Calculated properties

Mo₂Nb₂Ta₃ (#166) by r2SCAN => electron occupation of the 5d subshell per tantalum atom 4.0, mean energy of the filled tantalum 5d states measured from the Fermi level -1.84 eV, electron occupation of the 4d subshell per niobium atom 4.2, mean energy of the filled niobium 4d states measured from the Fermi level -1.95 eV, electron occupation of the 4d subshell per molybdenum atom 5.3, mean energy of the filled molybdenum 4d states measured from the Fermi level -1.94 eV